First-principles data

At the r2SCAN level, BaAu6Zn12 [R-3m, #166] shows an average Bader volume of Ba of 27.7 Å^3, an average Bader volume of Au of 23.1 Å^3 and an average Bader volume of Zn of 14.8 Å^3.
According to r2SCAN, Sr2CuAg2 [C2/m, #12] has a plasma energy of 3.51 eV, a v_F,rms of 5.10 ×10⁵ m/s, an electrical resistivity times electron MFP of 23.0 ×10⁻¹⁶ Ω m², a minimum unscreened plasma frequency of 3.22 eV, an ω_p,max of 3.93 eV and a resistivity–mean free path product along the best axis of 20.1 ×10⁻¹⁶ Ω m².
At the HSE06 level, a (103) slab of BiOS [I4/mmm, #139] (O termination above S, from the bulk band edges) shows a conduction band minimum below the vacuum level of 4.32 eV.
According to r2SCAN, Sr2Zn3AlSn4 [P-4m2, #115] has a mean interband ε″ (800–2500 nm) of 16.